Calculated properties

At the r²SCAN level, NbBO4 (I41/amd) shows a r²SCAN fraction of the positive part of CTE(300 K) compensated by modes with γi < 0 of 3 %, an orientationally averaged coefficient of linear thermal expansion αL at 300 K from fully quasiharmonic r²SCAN calculations of 3.4 10⁻⁶/K and a mean (∂P/∂T)_V (300–1000 K, r2SCAN) of 3.84 MPa/K.

According to r²SCAN, scandium arsenate (Cmmm, no. 65) has a r²SCAN fraction of the positive part of CTE(300 K) compensated by modes with γi < 0 of 2 % and an orientationally averaged coefficient of linear thermal expansion αL at 300 K from fully quasiharmonic r²SCAN calculations of 6.3 10⁻⁶/K.